According to r2SCAN, alpha-Sr3P2O8 has a one-dimensional rms displacement of Sr atoms at 0 K of 0.042 Å, a one-dimensional rms displacement of P atoms at 0 K of 0.040 Å and a one-dimensional rms displacement of O atoms at 0 K of 0.061 Å.
According to r²SCAN+rVV10, amorphous Sb39Se28S19Te14 (remark: a learned potential made the glass) has a constant-volume specific heat (harmonic approximation, 100 K) of 0.198 kJ/(kg K), a constant-volume specific heat (harmonic approximation, 150 K) of 0.229 kJ/(kg K), a constant-volume specific heat (harmonic approximation, 200 K) of 0.243 kJ/(kg K), a constant-volume specific heat (harmonic approximation, 250 K) of 0.251 kJ/(kg K), a constant-volume specific heat (harmonic approximation, 300 K) of 0.256 kJ/(kg K) and a constant-volume specific heat (harmonic approximation, 400 K) of 0.260 kJ/(kg K).
At the r²SCAN+rVV10 level, MnGaAlSe4 in I-4 (at 300 K) shows a lattice thermal conductivity (κl) along [100] of 5.9 W m-1 K-1, a LTC along the b-axis of 5.9 W m-1 K-1 and a LTC along the c-axis of 7.8 W m-1 K-1.
According to r²SCAN+U, delta-UO3 has a formation enthalpy of -3.13 eV/atom. When it is measured, the formation enthalpy is -1209 kJ/mol (δ, 298.15 K).
At the r2SCAN level, orthorhombic Cu2BaSi3 in Cmcm shows a C11 of 184 GPa, a C12 of 55.5 GPa, a C13 of 35.0 GPa, a C22 of 148 GPa, a C23 of 48.4 GPa and a C33 of 127 GPa.
According to HSE06 + spin-orbit coupling, hole carriers in tetragonal ZnAgPS4 in I-4 has a thermoelectric power (TEP) at 900 K with doping of 1e+18 per cubic centimetre of 773 μV K⁻¹, a thermoelectric power (TEP) at 900 K with doping of 1e+19 per cubic centimetre of 575 μV K⁻¹, a thermoelectric power (TEP) at 900 K with doping of 1e+20 per cubic centimetre of 378 μV K⁻¹ and a thermoelectric power (TEP) at 900 K with doping of 1e+21 per cubic centimetre of 194 μV K⁻¹.
According to r²SCAN + spin-orbit coupling, hole carriers in kuksite (Pb3Zn3TeO14P2) (remark: The holes are so heavy that they may hop rather than move in bands, which the calculation assumes) has a thermoelectric power (TEP) at 600 K with doping of 1e+18 per cubic centimetre of 799 μV K⁻¹, a thermoelectric power (TEP) at 600 K with doping of 1e+19 per cubic centimetre of 600 μV K⁻¹, a thermoelectric power (TEP) at 600 K with doping of 1e+20 per cubic centimetre of 402 μV K⁻¹ and a thermoelectric power (TEP) at 600 K with doping of 1e+21 per cubic centimetre of 205 μV K⁻¹.
According to LDA, ZnYScAl in F-43m has a formation enthalpy of -0.41 eV/atom.
According to vdW-DF-cx, trigonal CaSrNI in P-3m1 (remark: doubtful) has a hole eff. mass (directional harmonic avg.) of 4.069 m_e.
According to PBEsol+DMFT, a neutral Fe vacancy (next to 4 Fe and 4 Mn) in MnFe3Co in I4mm (25-atom cell) has a largest screened d-shell local moment in the paramagnetic phase of 2.219 μ_B and a largest instantaneous d-shell magnetic moment of 2.864 μ_B.
At the r2SCAN level, tetragonal TaRuZnO6 in P42nm shows a band gap pressure coefficient of -10.2 meV/GPa, a computed band gap volume deformation potential of 2.09 eV, a computed logarithmic volume derivative of the minimum direct bandgap of 1.55 eV, a d(log moment)/d(log volume) of 0.16 and an incompressibility K of 205 GPa.
At the r2SCAN level, the (1 0 0) face of orthorhombic NiScP in Pnma (terminated by Sc over Ni) shows a surface formation energy of 2.00 J/m2.
At the r²SCAN shifted to the HSE06 gap level, monoclinic ThWO7Te in P21/c shows a refractive index n for 589 nm light polarised at 6° to the c axis of 2.15, a n (λ = 589 nm, E nearly ⊥ bc) of 2.23 and a RI at 589 nm (along b) of 2.25.
According to r²SCAN+rVV10, CsMgI3 in P63/mmc has a Mg quadrupolar coupling constant CQ (absolute value) of 0.399 MHz, a Mg NQR frequency ν_NQR (highest line) of 0.120 MHz, a zz component of the I electric-field-gradient tensor in its principal axis system of -15.9 ×10²¹ V/m², an I quadrupolar asymmetry parameter ηQ of 0.48, an I quadrupolar coupling constant CQ (absolute value) of 265 MHz and an I NQR frequency ν_NQR (highest line) of 76.3 MHz.
At the r2SCAN level, hexagonal Cu9Mg2Yb in P63/mmc shows a C11 of 175 GPa, a C12 of 76.7 GPa, a C13 of 70.1 GPa, a C33 of 193 GPa and a C44 of 43.8 GPa.
At the r2SCAN level, Fr2AmO4 in I4/mmm shows an Am spin moment magnitude (with SOC) of 2.70 μ_B.
At the PET-OMat-S+D3(BJ) (machine-learned potential) level, a sheet of Hf2S3Se in P-3m1 (2 layers) shows a cleavage energy of 0.42 J/m2.
At the r2SCAN level, rhombohedral Mn4HgS2Te3 in R3m (remark: not the ground state) shows a ρ_calc of 5.039 g/cm^3, a mean nearest-neighbour distance of 2.575 Å, a lattice parameter a of 4.321 Å, a c lattice constant of 53.03 Å and an average nearest-neighbor distance at the 4-coordinate Mn site of 2.625 Å.
At the HSE06 level, the Fe 2p3/2 core level of orthorhombic Fe2CsS3 in Cmcm shows a binding energy with respect to the top of the valence band of 705.96 eV.
According to PBEsol + spin-orbit coupling, rhombohedral Tl2Pd3S2 in R-3m has a plasma energy ħω_p along a of 2.6 eV and a ħω_p,c of 2.6 eV.
According to r2SCAN, monoclinic HfCrAgS4 in P2/m has an E_hull of 28 meV per atom, a cohesion energy of 4.68 eV/atom, a ρ_calc of 5.42 g/cm^3 and a formation energy E_f calculated with spin–orbit coupling (SOC) of -1.169 eV/atom.
According to r2SCAN, monoclinic Ta2La2O7F2 in C2/m has a mean Bader effective charge QB of La of 2.28 e, a mean Bader effective charge QB of Ta of 3.03 e, a mean Bader effective charge QB of O of -1.29 e and a mean Bader effective charge QB of F of -0.81 e.
According to r²SCAN+rVV10, rhombohedral TaInCl6 in R-3m has a m*_DOS (electrons) of 8.8 m_e, an effective conduction band density of states (300 K) of 6.6e+20 per cm³, a spacing of the two lowest CBs of 0.00 eV, a hole effective mass of 1.1 m_e, a density of states effective mass of holes of 3.3 m_e and a valence band effective density of states Nv at 300 K of 1.5e+20 per cm³.
At the r2SCAN level, tetragonal Sn4GaMg3Ba2 in P-4m2 shows a reflectance at a wavelength of 450 nm of 56 %, a reflectance at a wavelength of 550 nm of 53 %, a reflectance at a wavelength of 633 nm of 51 % and a reflectance at a wavelength of 650 nm of 51 %.